thallous bromide (P4<sub>2</sub>/nmc, No. 137) | HSE06 | calculated electronic band gap 2.81 eV; vs observed: TlBr (CsCl type, Pm-3m): band gap = 2.7 eV (approximate)
Lu<sub>3</sub>O<sub>4</sub>Cl (Cm, No. 8) | HSE06 | calculated electronic band gap 5.31 eV
LiPd2Si (Fm-3m) | WC | calculated electronic band gap 0.00 eV
beta-cristobalite SiO2 (I-42d) | PBE0@PBE | calculated electronic band gap 8.39 eV; vs observed: SiO2 (quartz, P3121): band gap = 9.0 eV (approximate)
strontium sulfate (P2<sub>1</sub>/c, No. 14) | HSE06 | calculated electronic band gap 8.13 eV
CaSn2Sb2 (P-3m1), on the lattice of CaZn2Sb2 | r²SCAN | calculated electronic band gap 0.00 eV
Al<sub>2</sub>Be<sub>3</sub>EuO<sub>7</sub> (P1, No. 1) | r²SCAN | calculated electronic band gap 1.63 eV
NaKSe<sub>2</sub>S (P2<sub>1</sub>, No. 4) | an optimally tuned hybrid with spin-orbit coupling | calculated electronic band gap 2.36 eV